Compound; Space group; Case; Functional; V/N [Å^3/atom]
Mn3TeO8; P2; -; DFT-PBEsol; 10.0
YTaAl4; F-43m; -; DFT-PBEsol; 17.4
MnIn2I8; C2/m; -; r²SCAN+U+rVV10; 41.0
Mg4HfN4; C2/m; treated as non-magnetic; DFT-r2SCAN; 13.1
Cd5Hg2S6Se; Imm2; -; DFT-PBEsol; 25.4
Zn3AsCl2Br; Pm; -; MACE-MPA-0 (machine-learned potential); 28.2
Ti2Zr4B3C; C2; -; DFT-PBEsol; 15.0
MnFe3B4; Pmm2; -; PET-OMat-S (machine-learned potential); 8.1
Ba4U3S10; I4/mmm; -; r²SCAN+rVV10; 29.6
MnPtCu2; P4/mmm; P = 10 GPa; SevenNet-0 (machine-learned potential); 12.3
LaAuS2; Pc; -; DFT-r2SCAN; 28.4
Mg3CdGe8; R-3m; -; DFT-r2SCAN; 21.3
Ta4Pd5Au; Cmmm; -; rev-vdW-DF2; 16.2
ZnSnSe2; P21/m; -; r²SCAN+rVV10; 25.0
Zn2InSb2; I4/mmm; +2.4% biaxial strain parallel to (110); r²SCAN+SOC; 25.8
TiWP2; Imm2; -; DFT-r2SCAN; 14.7
Ra4RhCl4; C2/m; -; r²SCAN+rVV10; 35.5
Na2TlOsBr8; P2/m; -; r²SCAN+rVV10; 28.6
CaGa2Te4; P-42m; -; DFT-r2SCAN; 36.9
Sr5Rh2Bi; I4/mcm; -; DFT-r2SCAN; 32.5
Pd6As2Se; C2/m; -; DFT-r2SCAN; 16.3
carbon disulphide; R-3c; P = 1 GPa; rVV10; 22.9
TaMoN2; Cmc21; -; MS0; 10.4
Y2SnTe4; C2/m; -; DFT-PBEsol; 34.2